Calculated properties

At the PET-MAD-S 1.6 (machine-learned potential) level, GeSc2Se2Te2 (I-4m2, no. 119) shows a unit cell volume (14 atoms) of 374.7 Å³.
At the PBEsol level, SnGeSi4 (P-3m1, no. 164) shows a unit cell volume (12 atoms) of 270.9 Å³ and a volume per atom of 22.58 Å³.
At the vdW-DF2 level, TiSi2-type RuAl2 shows a unit cell volume (Z = 8) of 351.8 Å³.
According to HISS+SOC, SnGe7Si4 (P1, no. 1) has a unit cell volume (12 atoms) of 268.2 Å³.
At the HSE06 level, Ba3OTe2 (P-3m1, no. 164) shows a unit cell volume (Z = 1) of 207.5 Å³ and a volume per atom of 34.59 Å³.
According to rev-vdW-DF2, cubic Laves phase GdFe2 has a unit cell volume (Z = 8) of 376.3 Å³.
According to r2SCAN, Hf27P16 (Immm, no. 71) has a unit cell volume of 1511 Å³, a number of formula units Z of 2 and a volume per atom of 17.57 Å³.
At the PBEsol level, LaYTe2O2 (Aea2, no. 41) shows a unit cell volume of 516.2 Å³ and a number of formula units Z of 4.
At the HSE06 level, Nb4AlC2 (R-3m, no. 166) shows a unit cell volume (hexagonal axes, Z = 3) of 300.6 Å³.
At the r²SCANh level, Al2W3O12 (Pbcn) shows a unit cell volume of 1042 Å³ and a number of formula units Z of 4.
According to r²SCAN+rVV10, Ba3WO6 (Fm-3m, no. 225) has a unit cell volume of 686.8 Å³ and a number of atoms in the cell of 40.
According to HSE06, MgHfZrIn (Pmmm, no. 47) has a unit cell volume of 86.32 Å³, a number of formula units Z of 1 and a volume per atom of 21.58 Å³.
According to r2SCAN, BaSrHfS4 (I4mm, no. 107) has a unit cell volume (14 atoms) of 374.4 Å³.
According to MACE-MPA-0 (machine-learned potential), PbSnHf2O6 (P4/mmm, no. 123) has a unit cell volume (Z = 1) of 143.0 Å³ and a volume per atom of 14.30 Å³.
According to r2SCAN, FeV2S4 (C2/m, no. 12) has a unit cell volume (14 atoms) of 233.1 Å³.
At the PET-MAD-S 1.6 (machine-learned potential) level, InAlPAs (R3m, no. 160) shows a unit cell volume (hexagonal axes) of 291.5 Å³, a number of formula units Z of 3 and a volume per atom of 24.29 Å³.
At the r2SCAN level, Lu6Ir7Ga16 (Fm-3m, no. 225) shows a unit cell volume (116 atoms) of 1949 Å³ and a volume per atom of 16.80 Å³.
At the r2SCAN level, Zr4SiC3 (P63/mmc, no. 194) shows a unit cell volume of 234.9 Å³ and a number of formula units Z of 2.
According to r²SCAN+rVV10, CuInP2Se6 (P-31c, no. 163) has a unit cell volume (Z = 2) of 468.0 Å³.
At the HSE06 level, PbMgO3 (R-3, no. 148) shows a unit cell volume (hexagonal axes, Z = 6) of 362.7 Å³.
At the r2SCAN level, LiRuB (Fdd2, no. 43) shows a unit cell volume of 574.1 Å³, a number of formula units Z of 16 and a volume per atom of 11.96 Å³.
At the PBE0 level, MgSi4(CN2)3N4 (P2, no. 3) shows a unit cell volume (36 atoms) of 481.3 Å³.
At the CHGNet 0.3.0+D3(BJ) (machine-learned potential) level, ZnO (P3m1, no. 156) shows a unit cell volume of 242.2 Å³ and a number of atoms in the cell of 20.
At the PBE level, TaW (Cmmm) shows a unit cell volume of 68.18 Å³, a number of formula units Z of 2 and a volume per atom of 17.04 Å³.